DFT results

| formula | space group | method | density ρ [g/cm^3] | energy relative to the most stable decomposition products [meV/atom] |
|---|---|---|---|---|
| Cl6 Fe1 K2 Li1 | P2_1/c | r2SCAN+U+rVV10 | 2.51 | 37 |